{"compound": "NbVCo2Sb2", "space_group": "P-4m2", "method": "MACE-MPA-0 (machine-learned potential)", "unit cell volume [Å³]": 102.3, "number of atoms in the cell": 6}
{"compound": "Ni6InGaN", "space_group": "F-43m", "method": "r2SCAN meta-GGA", "unit cell volume [Å³]": 407.8, "number of formula units Z": 4}
{"compound": "AsSbSe3", "space_group": "R3m", "method": "PET-OMAD-S+D3(BJ) (machine-learned potential)", "unit cell volume (hexagonal axes) [Å³]": 342.1, "number of atoms in the cell": 15, "volume per atom [Å³]": 22.80}
{"compound": "UFeGa", "space_group": "P-62m", "method": "r2SCAN meta-GGA", "unit cell volume [Å³]": 154.3, "number of formula units Z": 3}
{"compound": "Ru2PtNi", "space_group": "Cmmm", "method": "AM05", "unit cell volume (8 atoms) [Å³]": 104.2}
{"compound": "VCo3Pd2", "space_group": "Pmmm", "method": "r2SCAN meta-GGA", "unit cell volume (Z = 1) [Å³]": 77.16, "volume per atom [Å³]": 12.86}
{"compound": "Sr2Rh3", "space_group": "Cmce", "method": "DFT (PBEsol)", "unit cell volume (20 atoms) [Å³]": 436.6}
{"compound": "LaMn3AlN4", "space_group": "P2_1/c", "method": "r2SCAN meta-GGA", "unit cell volume (Z = 4) [Å³]": 461.2}